Computed values

According to r²SCAN, Y₈Ge₃Se₄S (space group #166) has a unscreened plasma energy of free electrons of 3.56 eV, a least unscreened plasma energy over polarisations of 3.49 eV, a lowest plasmon of 16.17 eV, a sunlight absorbed by an opaque piece of 63 %, a daylight through a 10 nm film of 47 % and a width of hyperbolic range of 0.00 eV.
According to r²SCAN, CoIr₂Zr₄ (space group #166) (biaxially strained by -2% in the (0001) plane) has a density of states within about 0.2 eV of the Fermi level of 0.526 states/eV per atom, a spin polarisation near the Fermi level of 28.03 % and a largest spin moment on one atom of 1.460 μB.
At the HSE level, migration of the vanadium interstitial in rhombohedral AlLaO₃ (2+ charge state, unpaired electrons: 3) shows a migration barrier (along [1 2 -1]) of 0.86 eV.
According to r²SCAN, Cu₄YSi₃ (space group #123) has a field gradient Vzz (Y) of 1.86 ×10²¹ V/m², a field gradient's asymmetry (Y) of 0.00, a field gradient Vzz (Cu) of 1.59 ×10²¹ V/m², a field gradient's asymmetry (Cu) of 0.33, a quadrupole coupling size (Cu) of 8.46 MHz and a highest NQR line (Cu) of 4.31 MHz.
At the r²SCAN+U level, MnFr₂F₆ (space group #225) shows a Curie Weiss temperature of -0.71 K.
According to r²SCAN, Al₅Mn₂V (space group #139) (remark: metallic, and in good metals electrons carry most of the heat) has a bulk over shear modulus of 1.14, a longitudinal sound speed of 7.34 km/s, a transverse sound speed of 4.67 km/s, a mean sound speed of 5.14 km/s, a Debye temperature of 634 K and a minimum lattice thermal conductivity of 1.6 W/(m K).
According to r²SCAN, PtZnTeO₆ (space group #163) (300 K) has a frequency below which heat is carried (50%) of 72 cm-1 and a frequency below which heat is carried (90%) of 179 cm-1.
According to MACE-MPA-0 (machine-learned potential), ZnMn₈Ta₃ (space group #156) has an elastic constant C44 of 64.23 GPa, a Poisson's ratio (Hill average) of 0.346, a longitudinal speed of sound in a polycrystal of 5.122 km/s, a transverse speed of sound in a polycrystal of 2.487 km/s and an elastic Debye temperature of 355.2 K.
According to r²SCAN+rVV10, Ni₅Fe₄ (space group #139) has a net moment of 1.71 μB/atom.
At the r²SCAN level, Sr₃B₂N₄ (space group #221) shows a highest mode slope of 11.6 cm-1/GPa, a highest mode Gruneisen parameter of 0.51, a least Gruneisen parameter of modes from 50 cm-1 of -0.06 and a bulk modulus of 77 GPa.
According to r²SCAN, ErIrSn (space group P-62m) has an electrons per atom (filled shells, Sn 5p) of 2.8 and a band centre from the Fermi level (filled shells, Sn 5p) of -3.24 eV.
According to r²SCAN, RaGeO₃ (space group #19) has a theoretical least direct gap of 4.10 eV and a theoretical band gap with spin-orbit coupling of 3.98 eV.
According to r²SCAN, Ir₂CaP (space group #141) has a bulk modulus of 174 GPa.
According to r²SCAN with spin–orbit coupling, C₁₄H₁₀O₂N₂Cl₂ (space group #2) has a valence spin splitting of 0.00 meV, a valence spin splitting coefficient α of 0.00 eV Å, a conduction spin splitting of 0.00 meV and a conduction spin splitting coefficient α of 0.00 eV Å.
At the r²SCAN+rVV10 level, C₈H₈O₆Zn (space group #15) shows an energy above hull of 126 meV/atom, a cohesive energy of 4.99 eV/atom and a density of 2.09 g/cm³.
At the r²SCAN+rVV10 level, C₇H₇BrO (space group #4) shows a mean Bader basin volume (C) of 10.6 Å³, a mean Bader basin volume (H) of 5.9 Å³, a mean Bader basin volume (O) of 16.6 Å³ and a mean Bader basin volume (Br) of 33.8 Å³.